DFT results

At the r²SCAN level, Li2TaNbRh2In2 (R3m) shows a calculated direct band gap of 1.17 eV.
At the HSE06 level, the point defect S$_{i}$ in Ag$_3$VSe$_3$S (R3m, No. 160) (remark: further charges may be stable) shows an ε(1-/0) − E$_v$ of 0.57 eV and an E$_c$ − ε(1-/0) of 0.98 eV.
According to r²SCAN, Sr$_3$Pt$_2$Au (Cmmm, No. 65) has a cell volume per atom of 25.5 Å3/atom.
At the r²SCAN level, the (131) surface of Mn$_3$Al$_2$B$_2$ (Cmmm, No. 65) shows a specific surface energy of 1.95 J/m².
At the r²SCAN level, Zr3SnN (Cmcm) shows an EFG tensor eigenvalue V$_{zz}$ for Sn of 13.4 ×10²¹ V/m², an asymmetry parameter of the electric field gradient at Sn of 0.58, an EFG tensor eigenvalue V$_{zz}$ for N of -0.69 ×10²¹ V/m², an asymmetry parameter of the electric field gradient at N of 0.87, a modulus of the nitrogen nuclear quadrupole coupling e²Qq/h of 0.343 MHz and a highest nuclear quadrupole resonance frequency of nitrogen of 0.332 MHz.
At the r²SCAN level, Rb$_3$GaO$_3$ (C2/m, No. 12) shows an electron effective mass m$_n$* (density of states) of 0.39 m_0, an effective density of states in the conduction band at room temperature of 6.1e+18 per cm³, a ΔE to next CB of 2.35 eV, an effective hole mass of 17 m_0, a DOS effective mass m*$_{DOS}$ (holes) of 11 m_0 and a 300 K effective density of valence-band states N$_V$ of 9.7e+20 per cm³.
According to r²SCAN, WRuB (C2/m, No. 12) has an EFG tensor eigenvalue V$_{zz}$ for B of 0.38 ×10²¹ V/m², an asymmetry parameter of the electric field gradient at B of 0.68, a modulus of the boron nuclear quadrupole coupling e²Qq/h of 0.373 MHz and a highest nuclear quadrupole resonance frequency of boron of 0.200 MHz.
According to r2SCAN+SOC, BaS3O9 (P21) has a magnitude of the valence-band spin splitting of 0.00 meV and a conduction-band spin splitting Δ$_c$ of 0.00 meV.
At the r²SCAN level, LaPt$_2$Sn (P6$_3$/mmc, No. 194) shows an absorption cross section per unit volume of a small sphere in water from 400 to 700 nm of 21 μm²/μm³ and an absorption cross section per unit volume of a small sphere in water from 700 to 1350 nm of 8.1 μm²/μm³.
According to r²SCAN, Mg$_6$Se$_5$S (P-62m, No. 189) has a direction-averaged hole mass m$_h$ (harmonic mean) of 0.503 m_0.
At the r²SCAN level, BaGa$_4$Al$_3$ (P4/mmm, No. 123) shows a bulk modulus B of 58 GPa.
At the r²SCAN level, the (10-10) surface of beta-Zr$_2$N$_2$S (top layer half a plane of S, then ZrN, from the bulk band edges) shows a VBM depth below vacuum of 5.31 eV.
At the r²SCAN level, NaCuPO$_4$ (P2$_1$/c, No. 14) shows an elastic stiffness C44 of 46.5 GPa, an elastic stiffness C55 of 46.5 GPa, an elastic stiffness C66 of 61.2 GPa, an elastic stiffness C15 of -34.2 GPa, an elastic stiffness C25 of -11.1 GPa and an elastic stiffness C35 of -15.9 GPa.
According to r2SCAN+SOC, electrons in rock-salt ErSb (Fm-3m) (remark: The undoped crystal's own electrons and holes change the coefficient by 10 μV/K or more up to 10²⁰ per cm³ at 300 K, up to 10²¹ at 600 K and up to 10²¹ at 900 K, and the second set's often at heavier doping and lower temperature too. Those values hang on the overlap, and on giving electrons and holes the same relaxation time. r2SCAN can close a real gap. In the DFT code and without spin-orbit coupling, HSE06 gives these bands no gap) has a Seebeck coefficient S at room temperature and doping concentration 1e+18 cm⁻³ of -7 μV/K, a Seebeck coefficient S at room temperature and doping concentration 1e+19 cm⁻³ of -7 μV/K, a Seebeck coefficient S at room temperature and doping concentration 1e+20 cm⁻³ of -7 μV/K and a Seebeck coefficient S at room temperature and doping concentration 1e+21 cm⁻³ of -10 μV/K.
At the r2SCAN+rVV10 level, Li$_3$YPu$_2$Te$_6$ (C2/m, No. 12) shows a hole band mass in a direction inclined at 3° to [100] of 0.38 m_0, a hole mass along the b-axis of 0.82 m_0 and an effective mass of holes at 3° to the ab-plane normal of 2.4 m_0.
At the r²SCAN level, CaTiAs (P4/nmm, No. 129) shows an EFG tensor eigenvalue V$_{zz}$ for Ca of -1.29 ×10²¹ V/m², an asymmetry parameter of the electric field gradient at Ca of 0.11, a modulus of the calcium nuclear quadrupole coupling e²Qq/h of 1.28 MHz, a highest nuclear quadrupole resonance frequency of calcium of 0.273 MHz, an EFG tensor eigenvalue V$_{zz}$ for Ti of 2.36 ×10²¹ V/m² and an asymmetry parameter of the electric field gradient at Ti of 0.28.